Calculated properties

1. InAlC in F-43m: MACE-MPA-0 (machine-learned potential) conventional cell volume (Z = 4) 190.8 Å³
2. MnP-type FeP in Pnma: PBEsol conventional cell volume (8 atoms) 87.74 Å³, volume per atom 10.97 Å³
3. kesterite-type Cu2ZnGeTe4: r2SCAN conventional cell volume (Z = 2) 435.0 Å³
4. bixbyite scandium(III) oxide: PBEsol conventional cell volume 943.2 Å³, number of atoms in the cell 80
5. RbAuI2 in C2/m: r2SCAN+rVV10 conventional cell volume 315.6 Å³, number of formula units Z 2, volume per atom 39.45 Å³
6. Ge7C in Amm2: SG4 conventional cell volume (16 atoms) 315.2 Å³, volume per atom 19.70 Å³
7. Ti4PdCu in P4/mmm: PET-OMat-S (machine-learned potential) conventional cell volume 94.94 Å³, number of atoms in the cell 6
8. KH2ICl8 in P-1: r2SCAN+rVV10 conventional cell volume 312.1 Å³, number of formula units Z 1, volume per atom 26.01 Å³
9. La3GdO6 in P-3m1: r2SCAN conventional cell volume (Z = 2) 318.0 Å³, volume per atom 15.90 Å³
10. Cd3ZnTe4 in P-43m: PBEsol+D3(BJ) conventional cell volume (8 atoms) 250.9 Å³
11. cubic RbBH4 in F-43m: r2SCAN0 conventional cell volume 331.7 Å³, number of formula units Z 4
12. Ca2Co3O8 in C2/m: PBEsol conventional cell volume (Z = 2) 284.2 Å³